Computed values

Task: estimate the PBE result for CrGa2 (P6/mmm).
Answer: unit-cell volume (Z = 1) 46.32 Å³

Task: estimate the r2SCAN result for Nb2Mo3Ga3 (P63/mcm).
Answer: unit cell volume 254.7 Å³ and number of formula units Z 2

Q: What does r²SCAN+rVV10 give for Tl2SnSb2Se6 (P-3)?
A: The cell volume V is 327.7 Å³ and the number of formula units Z is 1.

Task: estimate the PET-OMAD-S (machine-learned potential) result for Ti3VC2N2 (R3m).
Answer: unit cell volume (hexagonal axes) 223.6 Å³ and number of atoms in the cell 24

Q: What does PBE give for Ni2B (I4/mcm)?
A: The volume of the unit cell (12 atoms) is 105.7 Å³.

Q: What does PET-MAD-S 1.6 (machine-learned potential) give for octalithium plumbate (R-3)?
A: The unit cell volume (hexagonal axes, Z = 3) is 412.9 Å³ and the volume per atom is 9.175 Å³.

Q: What does TM give for B3Al2As4Sb (R3m)?
A: The volume of the conventional unit cell (hexagonal axes) is 536.8 Å³, the number of formula units Z is 3 and the volume per atom is 17.89 Å³.

Q: What does r²SCAN+SOC give for IrRhZnAl (F-43m)?
A: The unit cell volume is 213.3 Å³ and the number of formula units Z is 4.

Q: What does HSE06 give for Ir2Cu2Pd (R-3m)?
A: The conventional cell volume (hexagonal axes, 15 atoms) is 202.6 Å³.

Q: What does PBE+U give for rutile-type nickel(II) fluoride?
A: The volume of the conventional unit cell is 67.94 Å³, the number of atoms in the cell is 6 and the volume per atom is 11.32 Å³.

Q: What does PET-OMat-S (machine-learned potential) give for CsNaH2 (R-3m)?
A: The unit cell volume (hexagonal axes) is 273.4 Å³, the number of formula units Z is 3 and the volume per atom is 22.78 Å³.

Task: estimate the PET-OMat-S (machine-learned potential) result for AgCu3Ga2 (P3m1).
Answer: cell volume V 86.95 Å³ and number of formula units Z 1

Task: estimate the LDA result for Sn2SSe (R-3m).
Answer: volume of the unit cell (hexagonal axes) 292.3 Å³, number of atoms in the cell 12 and volume per atom 24.36 Å³

Task: estimate the PET-OMat-S (machine-learned potential) result for Zr2NbSb (P4/mmm).
Answer: cell volume 85.02 Å³, number of atoms in the cell 4 and volume per atom 21.26 Å³

Task: estimate the MACE-MPA-0 (machine-learned potential) result for Sc2ZrAlC (P4/mmm).
Answer: unit cell volume 90.80 Å³, number of atoms in the cell 5 and volume per atom 18.16 Å³

Q: What does HSE06 give for AuGe4 (Ccce)?
A: The conventional cell volume is 379.0 Å³ and the number of atoms in the cell is 20.

Q: What does HSE06 give for CsPS3 (Immm)?
A: The conventional cell volume is 660.5 Å³, the number of atoms in the cell is 20 and the volume per atom is 33.03 Å³.

Q: What does PBEsol give for Ta2V3Mo (R-3m)?
A: The conventional cell volume (hexagonal axes) is 272.3 Å³ and the number of atoms in the cell is 18.

Q: What does vdW-DF-cx give for NiCuSn8 (C222)?
A: The unit-cell volume is 471.0 Å³, the number of formula units Z is 2 and the volume per atom is 23.55 Å³.

Task: estimate the r²SCAN+rVV10 result for CsTh2AsP2 (P-3m1).
Answer: cell volume (6 atoms) 188.1 Å³ and volume per atom 31.35 Å³

Q: What does LDA give for Y4SeSTe4 (Imm2)?
A: The unit cell volume is 655.6 Å³ and the number of formula units Z is 2.

Task: estimate the HSE06 result for ordered Mg1.5Zn1.5N2 (Pmc21).
Answer: unit cell volume (20 atoms) 240.2 Å³

Q: What does BEEF-vdW give for LaAu2Ge2 (I4/mmm)?
A: The unit-cell volume is 219.0 Å³ and the number of formula units Z is 2.

Q: What does r2SCAN give for LaYSc2Au4Ga4 (C2/m)?
A: The volume of the unit cell is 487.9 Å³ and the number of atoms in the cell is 24.

Task: estimate the r²SCAN+D3(BJ) result for S (P3221).
Answer: unit cell volume 74.78 Å³ and number of atoms in the cell 3

Task: estimate the MS2 result for HfGe (Fm-3m).
Answer: volume of the unit cell (Z = 4) 154.7 Å³ and volume per atom 19.34 Å³

Task: estimate the PET-OMat-S (machine-learned potential) result for In2AlN3 (P-3m1).
Answer: unit cell volume 68.95 Å³, number of atoms in the cell 6 and volume per atom 11.49 Å³

Task: estimate the MACE-MPA-0 (machine-learned potential) result for SrPb3O4 (I4mm).
Answer: unit-cell volume 359.5 Å³, number of atoms in the cell 16 and volume per atom 22.47 Å³

Q: What does PBEsol give for AlGaIn2O6 (R3)?
A: The volume of the conventional unit cell (hexagonal axes) is 318.2 Å³, the number of formula units Z is 3 and the volume per atom is 10.61 Å³.

Q: What does r2SCAN give for CaLa3Ru2 (P6/mmm)?
A: The unit cell volume (6 atoms) is 178.2 Å³.

Q: What does PET-OMat-S (machine-learned potential) give for Pt2Ni2GeSi3 (Pm)?
A: The unit cell volume is 112.9 Å³ and the number of formula units Z is 1.

Q: What does r²SCAN+rVV10 give for GeIrSe (P21/c)?
A: The cell volume V (12 atoms) is 215.3 Å³.